Simulation summary

Compound; Symmetry; Theory; Remark; Result
Pd₂LaMgLi; I4̄m2; PET-OMAD-S (machine-learned potential); -; cell volume (10 atoms) 199.2 Å³
Pb₄S₃Se; Pmmn; DFT (r2SCAN); -; "unit cell volume 437.8 Å³; number of formula units Z 2; volume per atom 27.36 Å³"
Zr2NiAl3; R-3m; DFT (PBEsol); -; "cell volume (hexagonal axes) 292.7 Å³; number of atoms in the cell 18; volume per atom 16.26 Å³"
RbCaCl3; Pm-3m; DFT (PBEsol); -; unit-cell volume (5 atoms) 150.6 Å³
SnLaSbO₆; P3̄1c; DFT (r2SCAN); -; "unit cell volume 257.4 Å³; number of atoms in the cell 18; volume per atom 14.30 Å³"
Ca4HgPb2; R-3m; DFT (PBEsol); -; unit-cell volume (hexagonal axes, Z = 3) 653.3 Å³
Al₃YN₄; Pmmm; PET-MAD-S 1.6 (machine-learned potential); -; unit cell volume (8 atoms) 80.31 Å³
BaMo4O8(PO4)2; I-42m; r²SCAN+U; -; cell volume (46 atoms) 628.8 Å³
Al2ScPd3; P4/mmm; WC; -; unit cell volume (6 atoms) 91.43 Å³
Ag₂SrSiS₃Se; P1; PET-MAD-S 1.6 (machine-learned potential); -; "conventional cell volume 181.8 Å³; number of formula units Z 1; volume per atom 22.72 Å³"
FeTaO₄ (iron(III) tantalate); F222; DFT (r2SCAN); -; "volume of the unit cell 295.1 Å³; number of atoms in the cell 24"
Fe₂P₂O₇ (ferrous pyrophosphate); C2/m; MACE-MPA-0 (machine-learned potential); doubtful: it relaxed to a cell whose proportions differ from the given one's by over 8%; "conventional cell volume 253.4 Å³; number of formula units Z 2"
Sr₂Ge₃O₈; C2/m; DFT (PBEsol); -; "unit cell volume 329.4 Å³; number of formula units Z 2"
NaRa3; P63/mmc; DFT (r2SCAN); -; "unit cell volume 531.8 Å³; number of atoms in the cell 8; volume per atom 66.47 Å³"
blue gold (In₂Au); -; PBEsol+SOC; -; "conventional cell volume 277.3 Å³; number of atoms in the cell 12"
Na4Ba3SrAs4; P-43m; CAM-B3LYP; -; "conventional cell volume 408.8 Å³; number of atoms in the cell 12"
NbBiTe₄; P2₁/m; PET-MAD-S 1.6 (machine-learned potential); -; cell volume (Z = 2) 380.7 Å³
AmAl₃CaO₇; P2₁; DFT (r2SCAN); -; "volume of the unit cell 307.2 Å³; number of formula units Z 2; volume per atom 12.80 Å³"
Cu₃RuSi₃; P1̄; DFT (r2SCAN); -; "unit cell volume (70 atoms) 900.9 Å³; volume per atom 12.87 Å³"
Pt₂MgGe; Cmcm; r²SCAN+rVV10; -; conventional cell volume (16 atoms) 254.7 Å³
Li2Si2O5·10H2O; Cc; r²SCAN+rVV10; -; "volume of the conventional unit cell (Z = 4) 1455 Å³; volume per atom 9.330 Å³"
IrMn₂Mo; Imm2; DFT (r2SCAN); -; "unit cell volume 113.4 Å³; number of formula units Z 2"
WTiS₂Se₂; P3m1; PBE+D3(BJ); -; "conventional cell volume 228.9 Å³; number of formula units Z 2"
Au₂As; Fd3̄m; PET-MAD-S 1.6 (machine-learned potential); -; cell volume V (Z = 8) 462.3 Å³